First-principles data

r2SCAN+rVV10 run on BiSbTe₃ [R3m] finished: exfoliation energy = 19.4 meV/Å², exfoliation energy = 63 meV/atom, layer step in vacuum level = 0.07 eV
optB86b-vdW run on GeSe [Pmn2₁] finished: exfoliation energy = 31.2 meV/Å²
r2SCAN+rVV10 run on Li₂C₂N₈·2H₂O [P1̄] finished: exfoliation energy = 43.2 meV/Å², exfoliation energy = 58 meV/atom, layer ionisation energy = 5.94 eV, layer electron affinity = 1.35 eV
r2SCAN+rVV10 run on SrCeBr6 [C2/c] finished: exfoliation energy = 9.3 meV/Å², exfoliation energy = 56 meV/atom, layer ionisation energy = 7.90 eV, layer electron affinity = 6.29 eV
r2SCAN+rVV10 run on SnNb₂AsO₇F [Pc] finished: exfoliation energy = 31.7 meV/Å², exfoliation energy without the dispersion term = 15.6 meV/Å²
r2SCAN+rVV10 run on NaPu₃Br₈ [R3̄m] finished: exfoliation energy = 11.0 meV/Å², exfoliation energy = 61 meV/atom, layer states at Fermi level = 0.54 per eV per atom, layer work function = 3.93 eV
r2SCAN+U+rVV10 run on PdV₂F₁₂ [R3̄] finished: exfoliation energy = 14.4 meV/Å²
r2SCAN+rVV10 run on TlSb₃F₁₈ [P3̄] finished: exfoliation energy = 14.9 meV/Å², exfoliation energy = 25 meV/atom, layer ionisation energy = 11.16 eV
r2SCAN+rVV10 run on ScGe3Te6 [P21/m] finished: exfoliation energy = 24.77 meV/Å²
r2SCAN+rVV10 run on Bi₃SCl₇ [P3m1] finished: exfoliation energy = 10.6 meV/Å², exfoliation energy = 53 meV/atom, exfoliation energy from a better stacking = 11.0 meV/Å²
r2SCAN+rVV10 run on In₂Se₃ [Cm] finished: exfoliation energy = 36.1 meV/Å², exfoliation energy without the dispersion term = 21.5 meV/Å²
r2SCAN+rVV10 run on Lu(OH)₂Cl [Pnma] finished: exfoliation energy = 49.6 meV/Å², exfoliation energy = 89 meV/atom, layer ionisation energy = 7.53 eV, layer electron affinity = 2.63 eV, layer thickness between outermost nuclei = 5.26 Å
r2SCAN+rVV10 run on Ba₇SrPt₃ [Cm] finished: exfoliation energy = 33.4 meV/Å², exfoliation energy = 214 meV/atom, exfoliation energy from a better stacking = 34.0 meV/Å², layer states at Fermi level = 0.78 per eV per atom, layer step in vacuum level = 0.03 eV
r2SCAN+rVV10 run on Na₂Ru(OH)₆ [P3̄] finished: exfoliation energy = 30.7 meV/Å², exfoliation energy = 60 meV/atom, exfoliation energy without relaxing the layer = 38.0 meV/Å², exfoliation energy from a better stacking = 33.7 meV/Å²
r2SCAN+rVV10 run on Ba₂NiP [Imm2] finished: exfoliation energy = 32.8 meV/Å², exfoliation energy = 146 meV/atom, exfoliation energy from a better stacking = 35.5 meV/Å², layer states at Fermi level = 0.56 per eV per atom, layer step in vacuum level = 0.14 eV
r2SCAN+U+rVV10 run on NiTa2F12 [P-1] finished: exfoliation energy = 17.8 meV/Å², exfoliation energy = 28 meV/atom, layer ionisation energy = 9.71 eV